Pb in contact with GaSb(110) was studied in r²SCAN with HSE06 band edges (remark: this method failed a lab check: a barrier's change between two contacts on one III–V crystal; this method failed a lab check: a barrier's change between two nitrides or other such compounds on Si or Ge), where its electron barrier height equals 0.52 eV and its hole barrier height equals 0.01 eV.